{"compound": "CaO2", "space_group": "Pna2_1", "method": "DFT (r2SCAN)", "remark": "The zero-point shift is larger than 1.5 eV, far beyond any that we have tested, so it's doubtful", "conduction band edge slope dE_c/dT at 300 K with fixed lattice parameters [meV/K]": -1.16, "zero-point renormalization of the conduction band minimum at fixed lattice parameters [meV]": -1153, "fixed-lattice ΔE_CBM(300 K) [meV]": -1303}